DFT results

monoclinic Bi₄As₃Se in No. 6 was studied in r2SCAN+rVV10, where its G equals 17.1 GPa, its modulus of elasticity equals 45.7 GPa, its Poisson's ratio (μ) equals 0.34, its mass density equals 8.55 g cm⁻³, its bulk modulus −V(∂P/∂V) equals 45.3 GPa and its universal anisotropy equals 4.6.
Within DFT (r2SCAN), cubic Pt₇Rh in No. 225 is found to have a G of 75 GPa and a modulus of elasticity of 206 GPa.
monoclinic CsMnS₃C₃N₃ in No. 14 was studied in DFT (r2SCAN), where its G equals 6.1 GPa, its modulus of elasticity equals 15.9 GPa, its Poisson's ratio (μ) equals 0.30, its mass density equals 2.42 g cm⁻³, its bulk modulus −V(∂P/∂V) equals 12.9 GPa and its universal anisotropy equals 1.9.
Within DFT (r2SCAN), trigonal NiMnSb₂ in No. 164 is found to have a G of 40.8 GPa, a modulus of elasticity of 104 GPa, a Poisson's ratio (μ) of 0.28, a mass density of 7.69 g cm⁻³, a bulk modulus −V(∂P/∂V) of 78.0 GPa and a universal anisotropy of 0.31.
Within DFT (r2SCAN), tetragonal Fe₂Cu₂Sr₃O₅Se₂ in No. 139 is found to have a G of 48.6 GPa, a modulus of elasticity of 125 GPa, a Poisson's ratio (μ) of 0.29, a mass density of 5.82 g cm⁻³, a bulk modulus −V(∂P/∂V) of 95.1 GPa and a universal anisotropy of 0.44.
When SrCrF4 (I-4c2) is measured, the density is 4.07 g/cm³ (X-ray density, X-ray diffraction). SrCrF4 in I4/mcm was studied in r2SCAN+U, where its G equals 29.8 GPa, its modulus of elasticity equals 78.6 GPa, its Poisson's ratio (μ) equals 0.32, its mass density equals 4.07 g cm⁻³, its bulk modulus −V(∂P/∂V) equals 71.3 GPa and its universal anisotropy equals 0.15.
In experiments on HgF (I4/mmm), the density is 8.73 g/cm³. HgF in I4/mmm was studied in r2SCAN+rVV10, where its G equals 17.3 GPa, its modulus of elasticity equals 47.2 GPa, its Poisson's ratio (μ) equals 0.36, its mass density equals 10.3 g cm⁻³, its bulk modulus −V(∂P/∂V) equals 43.5 GPa and its universal anisotropy equals 3.2.
Within DFT (r2SCAN), full-Heusler VFe₂Si is found to have a G of 132 GPa and a modulus of elasticity of 326 GPa.
monoclinic Bi₂Sc₃Se in No. 12 was studied in r2SCAN+rVV10, where its G equals 42.6 GPa, its modulus of elasticity equals 107 GPa, its Poisson's ratio (μ) equals 0.25, its mass density equals 7.14 g cm⁻³, its bulk modulus −V(∂P/∂V) equals 71.5 GPa and its universal anisotropy equals 0.88.
Nb3Se5Cl7 in P21/m was studied in r2SCAN+rVV10, where its G equals 12.5 GPa, its modulus of elasticity equals 31.0 GPa, its Poisson's ratio (μ) equals 0.24, its mass density equals 4.10 g cm⁻³, its bulk modulus −V(∂P/∂V) equals 16.5 GPa and its universal anisotropy equals 3.3.
tetragonal PdCoLaP₂ in No. 129 was studied in DFT (r2SCAN), where its G equals 75.4 GPa, its modulus of elasticity equals 193 GPa, its Poisson's ratio (μ) equals 0.28, its mass density equals 7.48 g cm⁻³, its bulk modulus −V(∂P/∂V) equals 145 GPa and its universal anisotropy equals 0.13.
orthorhombic Al₄CuIrBa₂ in No. 38 was studied in DFT (r2SCAN), where its G equals 31.9 GPa, its modulus of elasticity equals 80.2 GPa, its Poisson's ratio (μ) equals 0.26, its mass density equals 5.54 g cm⁻³, its bulk modulus −V(∂P/∂V) equals 54.1 GPa and its universal anisotropy equals 0.99.
cubic Rh₂MgY in No. 225 was studied in DFT (r2SCAN), where its G equals 50.6 GPa, its modulus of elasticity equals 133 GPa, its Poisson's ratio (μ) equals 0.31, its mass density equals 7.62 g cm⁻³, its bulk modulus −V(∂P/∂V) equals 119 GPa and its universal anisotropy equals 0.00.
Within r2SCAN+U, Ag5Cr2F12 in P-1 is found to have a G of 10 GPa and a modulus of elasticity of 28 GPa.
cubic AuPtMg₂ in No. 225 was studied in DFT (r2SCAN), where its G equals 31 GPa and its modulus of elasticity equals 84 GPa.
monoclinic Y₂SrTe₄ in No. 10 was studied in r2SCAN+rVV10, where its G equals 22 GPa and its modulus of elasticity equals 55 GPa.